Computed values

| crystal | symmetry | method | result |
|---|---|---|---|
| TlCuMnN2 (thallium copper manganese nitride) | #115 | r2SCAN | unit cell volume 82.29 Å³; number of atoms in the cell 5; volume per atom 16.46 Å³ |
| RbIn5I6 (rubidium indium iodide) | #12 | r²SCAN+rVV10 | cell volume 1011 Å³; number of atoms in the cell 24 |
| Mn2TiSi (manganese titanium silicide) | #123 | r2SCAN | cell volume (Z = 1) 50.40 Å³ |
| AlGa3SbAs3 | #25 | LDA | volume of the conventional unit cell 189.0 Å³; number of atoms in the cell 8 |